Calculated properties

SnBi4S7 (space group Cm); HSE06; minimum distance from S to its nearest neighbors: 2.610 Å; largest S–ligand distance in the first coordination shell: 3.073 Å